Calculated properties

* orthorhombic Sr3Zn6Sn5 (Pmmn): r2SCAN states at the Fermi level per eV per atom of its element (Sr 4d) 0.39, states at the Fermi level per eV per atom of its element (Zn 3d) 0.011, states at the Fermi level per eV per atom of its element (Sn 5s) 0.028, states at the Fermi level per eV per atom of its element (Sn 5p) 0.46
* Sc4RuAu3 (P4/mmm): r2SCAN states at the Fermi level per eV per atom of its element (Sc 3d) 0.59, states at the Fermi level per eV per atom of its element (Ru 4d) 0.29, states at the Fermi level per eV per atom of its element (Au 5d) 0.098